Simulation summary

| crystal | space group | case | method | result |
|---|---|---|---|---|
| YBrClI | #2 | - | r²SCAN+D3(BJ) | unit-cell parameter a 7.860 Å; unit-cell parameter b 7.957 Å; unit-cell parameter c 7.980 Å; mass per unit volume 4.514 g/cc; mean distance to the closest neighbouring atom 2.854 Å; d_min(Cl–first shell) 2.706 Å |
| Hf₂Ti₂SnS₁₀ | - | tellurium substitutional on sulfur (TeS) (next to 1 Sn and 2 Ti) in a sheet, sublattice concentration 1/30 | DFT (r2SCAN) | unit-cell parameter a 3.586 Å; unit-cell parameter b 31.20 Å; distance between the outermost atomic planes 3.554 Å; doped-site bond distance d_avg, averaged over the 3 nearest neighbours 2.848 Å; per-atom area change ΔA/A_0 0.722 % |